First-principles data

With DD-RSH-CAM, we obtain for Ag substituting for Hg in Hg2P2O7·2H2O in P-1 (Wyck. 2i, x/a = 0.19, y/b = 0.23, z/c = 0.02) a transition level below conduction band (+1/0) of 5.16 eV, a transition level above valence band (0/-1) of 2.82 eV and a transition level below conduction band (0/-1) of 3.06 eV.
With hybrid DFT (HSE06), we obtain for Ni substituting for W in MoSe4W in P-6m2 a transition level below conduction band (+1/0) of 1.21 eV, a transition level above valence band (0/-1) of 0.76 eV, a transition level above valence band (-1/-2) of 1.37 eV and a transition level below conduction band (-1/-2) of 0.05 eV.